{"compound": "LaRh3In2", "space_group": "P6/mmm", "method": "r²SCAN", "unscreened Drude plasma frequency ħω_p [eV]": 4.93, "minimum Drude plasma frequency over polarization directions [eV]": 3.74, "lowest plasmon frequency [eV]": 9.78, "fraction of incident sunlight absorbed by an opaque specimen [%]": 44, "visible light transmission (VLT) through a 10 nm film [%]": 31, "spectral width of the indefinite-permittivity range [eV]": 0.00}
{"compound": "Pt6InAs", "space_group": "P4/mmm", "method": "r²SCAN", "unscreened Drude plasma frequency ħω_p [eV]": 3.03, "minimum Drude plasma frequency over polarization directions [eV]": 2.91, "lowest plasmon frequency [eV]": 20.49, "fraction of incident sunlight absorbed by an opaque specimen [%]": 40, "visible light transmission (VLT) through a 10 nm film [%]": 13, "spectral width of the indefinite-permittivity range [eV]": 0.00}
{"compound": "FeNNi2Pt", "space_group": "P4/mmm, no. 123", "method": "r²SCAN", "unscreened Drude plasma frequency ħω_p [eV]": 3.89, "minimum Drude plasma frequency over polarization directions [eV]": 3.50, "lowest plasmon frequency [eV]": 23.98, "fraction of incident sunlight absorbed by an opaque specimen [%]": 43, "visible light transmission (VLT) through a 10 nm film [%]": 22, "spectral width of the indefinite-permittivity range [eV]": 0.00}
{"compound": "La4RuZn", "space_group": "C2/c, no. 15", "method": "r²SCAN", "unscreened Drude plasma frequency ħω_p [eV]": 1.93, "minimum Drude plasma frequency over polarization directions [eV]": 1.73, "lowest plasmon frequency [eV]": 11.02, "fraction of incident sunlight absorbed by an opaque specimen [%]": 44, "visible light transmission (VLT) through a 10 nm film [%]": 27, "spectral width of the indefinite-permittivity range [eV]": 0.00}
{"compound": "Al2PdRh", "space_group": "P4/mmm, no. 123", "method": "r²SCAN", "unscreened Drude plasma frequency ħω_p [eV]": 5.93, "minimum Drude plasma frequency over polarization directions [eV]": 5.07, "lowest plasmon frequency [eV]": 19.52, "plasmonic quality factor −ε1/ε2 at 633 nm": 0.55, "fraction of incident sunlight absorbed by an opaque specimen [%]": 37, "visible light transmission (VLT) through a 10 nm film [%]": 51}
{"compound": "AuSe (gold monoselenide)", "space_group": "C2/c, no. 15", "method": "r²SCAN", "unscreened Drude plasma frequency ħω_p [eV]": 4.88, "minimum Drude plasma frequency over polarization directions [eV]": 2.01, "lowest plasmon frequency [eV]": 11.72, "fraction of incident sunlight absorbed by an opaque specimen [%]": 51, "spectral width of the indefinite-permittivity range [eV]": 1.78}
{"compound": "La2IrGa7", "space_group": "P-4m2", "method": "r²SCAN", "unscreened Drude plasma frequency ħω_p [eV]": 3.26, "minimum Drude plasma frequency over polarization directions [eV]": 2.25, "lowest plasmon frequency [eV]": 13.87, "plasmonic quality factor −ε1/ε2 at 633 nm": 0.14, "fraction of incident sunlight absorbed by an opaque specimen [%]": 39, "visible light transmission (VLT) through a 10 nm film [%]": 16}
{"compound": "Al2Pd2Ti3", "space_group": "R-3m, no. 166", "method": "r²SCAN", "unscreened Drude plasma frequency ħω_p [eV]": 2.43, "minimum Drude plasma frequency over polarization directions [eV]": 2.33, "lowest plasmon frequency [eV]": 14.87, "fraction of incident sunlight absorbed by an opaque specimen [%]": 45, "visible light transmission (VLT) through a 10 nm film [%]": 25, "spectral width of the indefinite-permittivity range [eV]": 0.00}
{"compound": "Hf2ScTiZr4", "space_group": "P4/mmm, no. 123", "method": "r²SCAN", "unscreened Drude plasma frequency ħω_p [eV]": 4.27, "minimum Drude plasma frequency over polarization directions [eV]": 4.16, "lowest plasmon frequency [eV]": 8.04, "plasmonic quality factor −ε1/ε2 at 633 nm": 0.36, "fraction of incident sunlight absorbed by an opaque specimen [%]": 37, "visible light transmission (VLT) through a 10 nm film [%]": 28}
{"compound": "ordered Ba0.75Sr0.25Au", "space_group": "Im-3m, no. 229", "method": "r²SCAN", "unscreened Drude plasma frequency ħω_p [eV]": 5.15, "lowest plasmon frequency [eV]": 2.71, "above-plasmon transparency window width [eV]": 0.00, "plasmonic quality factor −ε1/ε2 at 633 nm": 0.46, "fraction of incident sunlight absorbed by an opaque specimen [%]": 45, "visible light transmission (VLT) through a 10 nm film [%]": 56}
{"compound": "Ir4Ta3Ti", "space_group": "P4/mmm, no. 123", "method": "r²SCAN", "unscreened Drude plasma frequency ħω_p [eV]": 6.11, "minimum Drude plasma frequency over polarization directions [eV]": 5.02, "lowest plasmon frequency [eV]": 14.40, "fraction of incident sunlight absorbed by an opaque specimen [%]": 41, "visible light transmission (VLT) through a 10 nm film [%]": 18, "spectral width of the indefinite-permittivity range [eV]": 0.00}
{"compound": "LiPt6W", "space_group": "P4/mmm, no. 123", "method": "r²SCAN", "unscreened Drude plasma frequency ħω_p [eV]": 3.52, "minimum Drude plasma frequency over polarization directions [eV]": 2.91, "fraction of incident sunlight absorbed by an opaque specimen [%]": 36, "visible light transmission (VLT) through a 10 nm film [%]": 10, "spectral width of the indefinite-permittivity range [eV]": 0.00, "absorptive part ε2 of the interband dielectric function averaged from 800 to 2500 nm": 51}
{"compound": "Au3Sr2Zn2", "space_group": "Cmcm, no. 63", "method": "r²SCAN", "unscreened Drude plasma frequency ħω_p [eV]": 3.89, "minimum Drude plasma frequency over polarization directions [eV]": 3.84, "lowest plasmon frequency [eV]": 7.41, "plasmonic quality factor −ε1/ε2 at 633 nm": 0.70, "fraction of incident sunlight absorbed by an opaque specimen [%]": 35, "visible light transmission (VLT) through a 10 nm film [%]": 35}
{"compound": "Hf4ZrGa", "space_group": "C2/m", "method": "r²SCAN", "unscreened Drude plasma frequency ħω_p [eV]": 3.14, "minimum Drude plasma frequency over polarization directions [eV]": 2.91, "lowest plasmon frequency [eV]": 16.93, "plasmonic quality factor −ε1/ε2 at 633 nm": 0.25, "fraction of incident sunlight absorbed by an opaque specimen [%]": 38, "visible light transmission (VLT) through a 10 nm film [%]": 23}
{"compound": "As3Ca2MgRh4", "space_group": "P-4m2, no. 115", "method": "r²SCAN", "unscreened Drude plasma frequency ħω_p [eV]": 3.33, "lowest plasmon frequency [eV]": 15.69, "plasmonic quality factor −ε1/ε2 at 633 nm": 0.13, "fraction of incident sunlight absorbed by an opaque specimen [%]": 43, "visible light transmission (VLT) through a 10 nm film [%]": 29, "spectral width of the indefinite-permittivity range [eV]": 0.00}
{"compound": "Al3SiSr2", "space_group": "Pmm2, no. 25", "method": "r²SCAN", "unscreened Drude plasma frequency ħω_p [eV]": 3.00, "minimum Drude plasma frequency over polarization directions [eV]": 2.82, "lowest plasmon frequency [eV]": 12.12, "fraction of incident sunlight absorbed by an opaque specimen [%]": 58, "visible light transmission (VLT) through a 10 nm film [%]": 28, "spectral width of the indefinite-permittivity range [eV]": 0.00}